Simulation summary

| Compound | Space group | Method | Result |
|---|---|---|---|
| LiMnCl3 | P6322 | r2SCAN+U | cell volume (Z = 2) 199.3 Å³ |
| ZnIn2Ga4SnN8 | P-4 | DFT (r2SCAN) | volume of the unit cell 206.1 Å³; number of atoms in the cell 16 |
| CsCoFeSe3 | Ama2 | r2SCAN+rVV10 | volume of the conventional unit cell 652.6 Å³; number of atoms in the cell 24 |
| WMoS3O | Imm2 | DFT (r2SCAN) | cell volume V 400.5 Å³; number of atoms in the cell 24; volume per atom 16.69 Å³ |
| SmRh2 | Fd-3m | r2SCAN+D4 | volume of the unit cell (Z = 8) 426.7 Å³ |
| NbOsAs | F-43m | revTPSS | unit cell volume 213.3 Å³; number of atoms in the cell 12 |
| HfAuAl | F-43m | rSCAN | unit cell volume (Z = 4) 242.7 Å³ |
| Ba2SrI5Br | Pm | r2SCAN+rVV10 | cell volume 351.1 Å³; number of atoms in the cell 9 |
| Cu2Ge4Sb5As | Cm | DFT (PBEsol) | volume of the unit cell 632.5 Å³; number of atoms in the cell 24 |
| NbTi3C4 | R-3m | DFT-LDA | volume of the unit cell (hexagonal axes) 240.3 Å³; number of formula units Z 3 |
| Ba5Ga5Al | P-6m2 | DFT (PBEsol) | volume of the unit cell 330.7 Å³; number of formula units Z 1; volume per atom 30.06 Å³ |
| Ba3ZrPb2O9 | P4/mmm | DFT (r2SCAN) | cell volume V (Z = 1) 231.7 Å³; volume per atom 15.45 Å³ |
| Pb8SSe3Te4 | R-3m | DFT (r2SCAN) | conventional cell volume (hexagonal axes) 1520 Å³; number of formula units Z 3 |
| MgSiF6 | Fm-3m | DFT (r2SCAN) | cell volume 391.4 Å³; number of formula units Z 4 |
| 1T-HfSe2 | - | DFT-LDA | unit cell volume 69.52 Å³; number of formula units Z 1 |
| Ba2NdAlO5 | P21 | DFT (r2SCAN) | cell volume V (18 atoms) 302.2 Å³ |